Formula & Space group & Case & Theory & Mask ΔBF between two pitches [nm] & Dense L/S contrast of the mask [%] \\
\hline
Hf$_{2}$AsTe$_{2}$ & R$\bar{3}$m & gap: HSE06 & Meep, on PBEsol & 7.0 & 94.0 \\